{"compound": "C24H24B2O6", "space_group": "P-1", "method": "r2SCAN+rVV10", "shear modulus [GPa]": 7.8, "Young's modulus [GPa]": 19.9, "Poisson ratio": 0.28, "density [g/cm³]": 1.45, "hydrostatic bulk modulus [GPa]": 11.9, "universal anisotropy index": 8.6}